Computed values

- Sc₃MgIn₂ [C2/m]: r²SCAN energy above hull 25 meV/atom, cohesive energy 3.52 eV/atom, states at Fermi level 0.69 per eV per atom, unenhanced Sommerfeld coefficient 9.78 mJ/(mol K²), density 4.81 g/cm³
- Y3ZnGa2 [P4/mmm]: r²SCAN energy above hull 64 meV/atom, cohesive energy 3.83 eV/atom, states at Fermi level 0.48 per eV per atom, unenhanced Sommerfeld coefficient 6.84 mJ/(mol K²), density 5.76 g/cm³